{"compound": "CaTi₂N₃", "space_group": "#164", "method": "r²SCAN+rVV10", "magnetization M [μB per atom]": 0.0}
{"compound": "Cs3ReCl2F6", "space_group": "C2/m", "method": "r2SCAN", "magnetization M [μB per atom]": 0.2}
{"compound": "RbIrS2", "space_group": "R-3m", "method": "r2SCAN", "magnetization M [μB per atom]": 0.0}
{"compound": "κ-Ga2O3", "space_group": "Pna21", "method": "r2SCAN", "magnetization M [μB per atom]": 0.0}